Calculations on CuInSn intermetallic in I4mm with GGA-PBE yield a unit cell volume (6 atoms) of 129.2 Å³.

With r2SCAN+D3(BJ)-ATM, we obtain for lithium scandium iridium antimonide (LiScIrSb) in F-43m a unit cell volume of 261.1 Å³ and a number of atoms in the cell of 16.

Calculations on C15 CaAl2 in Fd-3m with PET-OMAD-S (machine-learned potential) yield a unit cell volume (Z = 8) of 501.6 Å³ and a volume per atom of 20.90 Å³.

With HSE, we obtain for SrB2S4 in P2_1/c a unit cell volume of 532.8 Å³ and a number of atoms in the cell of 28.

Calculations on thallium gadolinium iodide (Tl3GdI6) in C2 with r2SCAN+rVV10 yield a unit cell volume of 890.0 Å³, a number of atoms in the cell of 20 and a volume per atom of 44.50 Å³.

With vdW-DF3-opt1, we obtain for LiSr2NSe in P4/mmm a unit cell volume (5 atoms) of 105.3 Å³.

With EAM (force field), we obtain for CoFe intermetallic in Imma a unit cell volume of 181.6 Å³ and a number of atoms in the cell of 16.

With GGA-PBEsol, we obtain for potassium indium telluride (KInTe2) in I4/mcm a unit cell volume of 528.4 Å³, a number of atoms in the cell of 16 and a volume per atom of 33.02 Å³.